Calculated properties

r2SCAN gives intermetallic Fe₃Ni₁₃ [P-6m2, no. 187] a unit cell volume (Z = 1) of 171.8 Å³.
r2SCAN predicts that LaZnSbO [P4/nmm, no. 129] has a unit cell volume of 171.6 Å³, a number of atoms in the cell of 8 and a volume per atom of 21.45 Å³.
HSE12s gives strontium calcium bismuth oxide (Sr₃Ca₂Bi₂O₂) [P-4m2, no. 115] a unit cell volume (9 atoms) of 242.4 Å³.
r2SCAN+SOC predicts that In₂GaBSb₄ [I-42m, no. 121] has a unit cell volume (16 atoms) of 459.8 Å³ and a volume per atom of 28.74 Å³.
LAK gives antiperovskite Ca₃PbO a unit cell volume of 117.0 Å³, a number of atoms in the cell of 5 and a volume per atom of 23.40 Å³.
r2SCAN predicts that intermetallic MgCoNi [Imma, no. 74] has a unit cell volume of 158.2 Å³ and a number of formula units Z of 4.
r2SCAN+rVV10 gives AlSe (aluminium monoselenide) [R3m, no. 160] a unit cell volume (hexagonal axes, 12 atoms) of 299.9 Å³ and a volume per atom of 24.99 Å³.
r2SCAN gives ZrNi2Ga3 [P6/mmm] a unit cell volume (Z = 1) of 86.22 Å³.
PBEsol gives intermetallic BaIr [Cmcm, no. 63] a unit cell volume of 240.9 Å³, a number of formula units Z of 4 and a volume per atom of 30.11 Å³.
r2SCAN gives zirconium germanide (Zr₂Ge₃) [Immm, no. 71] a unit cell volume (Z = 2) of 188.0 Å³.
r2SCAN gives intermetallic PtAg [P-6m2, no. 187] a unit cell volume of 32.15 Å³, a number of atoms in the cell of 2 and a volume per atom of 16.07 Å³.
r2SCAN gives lanthanum nickel gallium nitride (LaNi₂GaN) [Cmcm, no. 63] a unit cell volume of 294.6 Å³ and a number of formula units Z of 4.